First-principles data

Compound  Symmetry  Theory  Re(ε) at 633 nm  Imaginary part of the dielectric function at 633 nm
AuAg2MgY4  R-3m, rhombohedral  DFT (r2SCAN)  -2.4  11
Sc2Rh4ZnAl  P4/mmm  DFT (r2SCAN)  -6.9  17
PtBa3  Cmcm, orthorhombic  r2SCAN+rVV10  -4.8  9.8
GaPtScSi  Amm2, orthorhombic  DFT (r2SCAN)  4.5  26
CoY3C4  P-1, triclinic  DFT (r2SCAN)  -2.3  13
Ni2YCaGe4  Amm2, orthorhombic  DFT (r2SCAN)  3.0  13
Zn3CuZr2  P63/mmc, hexagonal  DFT (r2SCAN)  -4.9  17
YNbNi  Pmmn  DFT (r2SCAN)  -5.2  23